Calculated properties

## TiVW2N2 in Imm2
LDA results
formation energy: -0.93 eV per atom

## O-terminated diamond(100) with a NbRh overlayer
r²SCAN results
interface energy: -2.35 J/m²

## Ba4CmIr3O12 in C2/m
HSE results
calculated band gap: 0.72 eV

## CH6MnN10 in P21/c
r2SCAN+rVV10 results
formation energy: 0.04 eV per atom

## trigonal Cu2GaRuO4 in P-3m1, No. 164
r²SCAN results
quadrupole coupling size (Ga): 16.3 MHz
highest NQR line (Ga): 8.76 MHz
field gradient Vzz (Ru): 11.5 ×10²¹ V/m²
field gradient's asymmetry (Ru): 0.04
quadrupole coupling size (Ru): 127 MHz
highest NQR line (Ru): 38.2 MHz

## C12H8Br2HgN4 in P-1
r2SCAN+rVV10 results
energy above hull: 311 meV/atom
cohesive energy: 4.92 eV/atom
density: 2.67 g/cm³
formation energy with spin-orbit coupling: 0.042 eV/atom

## monoclinic Pt5In in C2/m, No. 12
r²SCAN results
electrons per atom (filled shells, Pt 5d): 9.0
band centre from the Fermi level (filled shells, Pt 5d): -3.17 eV
electrons per atom (filled shells, In 5s): 1.1
band centre from the Fermi level (filled shells, In 5s): -7.20 eV
electrons per atom (filled shells, In 5p): 2.2
band centre from the Fermi level (filled shells, In 5p): -4.68 eV

## monoclinic La3Au2Ga4 in C2/m, No. 12
r²SCAN results
volume: 23.5 Å³ per atom

## trigonal NaNiIO6 in P312, No. 149, hole transport
r2SCAN with spin–orbit coupling results
remark: The holes are so heavy that they may hop rather than move in bands, which the calculation assumes
highest power factor over relaxation time (300 K): 12 ×10¹⁰ W/(m K² s)
highest power factor over relaxation time (600 K): 20 ×10¹⁰ W/(m K² s)
highest power factor over relaxation time (900 K): 20 ×10¹⁰ W/(m K² s)

## Ni3Zn2Sb in P-3m1
r²SCAN results
unscreened plasma energy of free electrons: 6.07 eV
least unscreened plasma energy over polarisations: 5.82 eV
lowest plasmon: 18.21 eV
sunlight absorbed by an opaque piece: 42 %
daylight through a 10 nm film: 33 %
width of hyperbolic range: 0.00 eV

## tetragonal AgSbH4F2 in I4/mmm, No. 139
GGA-PBEsol results
remark: doubtful: the cell and its end members may not have kept one structure
energy of mixing from AgSbF6 and AgSbH6 in the Fm-3m structure: 2.046 meV/atom

## monoclinic GeIrTe in P2_1/c, No. 14, 600 K
r²SCAN results
median free path (heat carriers): 46 nm
median speed (heat carriers): 2.5 km/s
median lifetime (heat carriers): 17 ps